Compound  Symmetry  System  Method  Result
Ga2BP3  I-4m2  -  PET-OMat-S (machine-learned potential)  elastic constant C44 75.60 GPa; Poisson's ratio (Hill average) 0.235; Vickers hardness (empirical estimate) 9.597 GPa; longitudinal speed of sound in a polycrystal 6.902 km/s; transverse speed of sound in a polycrystal 4.063 km/s; elastic Debye temperature 516.6 K
CrCuFeSe₄  P4₁22, No. 91  -  r2SCAN  elastic constant (C11) 118 GPa; elastic constant (C12) 50.7 GPa; elastic constant (C13) 56.9 GPa; elastic constant (C33) 114 GPa; elastic constant (C44) 32.9 GPa; elastic constant (C66) 27.8 GPa
Cs₄F₁₀Hg₃  I4/mmm, No. 139  -  r2SCAN  electron mass (in the ab plane) 0.43 m_e; electron mass (along c) 1.2 m_e
Ba₆Ni₅O₁₅  R32, No. 155  -  PBEsol+U  highest polar longitudinal frequency 652 cm-1
GdLa₁₅O₂₄(211̄) slab  C2, No. 5  terminated by O over 2 O and, on the other side, terminated by 3 O over 3 O and 6 O  r2SCAN  mean surface energy 0.76 J/m²; filled surface states above valence top 0.39 eV; empty surface states below conduction bottom 0.34 eV; mean tensile surface stress averaged over directions 0.5 N/m
Ca2Nb2O7  Cmc21  electrons  r2SCAN + SOC  Seebeck coefficient at 900 K (doping 1e+18 per cm³) -748 μV/K; Seebeck coefficient at 900 K (doping 1e+19 per cm³) -550 μV/K; Seebeck coefficient at 900 K (doping 1e+20 per cm³) -351 μV/K; Seebeck coefficient at 900 K (doping 1e+21 per cm³) -155 μV/K
Co₅Pt₆V  Immm, No. 71  -  r2SCAN  mean Bader basin volume (V) 8.9 Å³; mean Bader basin volume (Co) 10.2 Å³; mean Bader basin volume (Pt) 17.0 Å³
CdMg₂STe₂  C222, No. 21  -  vdW-DF  formation energy -0.87 eV/atom